Calculated properties

HgPuCl6 (C2/m, monoclinic) was studied in r²SCAN+rVV10, where its magnitude of the spin contribution to the plutonium magnetic moment in the presence of SOC equals 3.67 Bohr magnetons and its net μ_spin (SOC) equals 3.85 μB per formula unit.
Within v2-sregTM, CdRhSi2 (P4/nmm, tetragonal) (same cell size and shape as ZnRhSi2) is found to have a density of electronic states g(E) within roughly 0.2 eV on either side of the Fermi level of 0.272 states/eV per atom.
Within r²SCAN, Sr3In2GeSi (Imm2, orthorhombic) (remark: metallic, and in good metals electrons carry most of the heat) is found to have a K/μ of 1.43, a longitudinal elastic wave velocity (vl) of 4.17 km s⁻¹, a shear sound velocity of 2.51 km s⁻¹, an average speed of sound of 2.78 km s⁻¹, a characteristic Debye temperature Θ of 265 K and a glass limit of κ_lat of 0.52 W m⁻¹ K⁻¹.
Within r²SCAN+rVV10, a rhombohedral Bi(01-12)/tetragonal CsAuCl3(001) junction (remark: this method failed a lab check: work of separation) is found to have a work of separation W_sep of 0.19 J m⁻².
Within MACE-MPA-0 (machine-learned potential), NiSbO2 (C2221, orthorhombic) (+2% uniaxial strain parallel to [100]) (remark: doubtful: it relaxed to a cell whose proportions differ from the given one's by over 8%) is found to have a minimum optical phonon frequency ω_min at the Γ point (imaginary modes negative) of -120.7 cm^-1.
Sr2Au3InAl4 (P-4m2) was studied in r²SCAN, where its bulk modulus B0 equals 76 GPa.
Within WC, Hg4Te3S (P-43m) is found to have a volume per atom of 31 Å³ per atom.
Within r²SCAN+DMFT at 600 K with a fixed double counting, paramagnetic, Co4NiGa5 (P4/m) (double counting: fixed, kelvin: 600) is found to have an energy gap from paramagnetic DMFT of 0.0 eV.